First-principles data

Q: What does r²SCAN give for IrMnRuTa in F-43m?
A: The net magnetic moment μ is 1.22 μ_B/atom.

Q: What does r2SCAN+U give for PaPuV2O8 in P1?
A: The net magnetic moment μ is 0.58 μ_B/atom.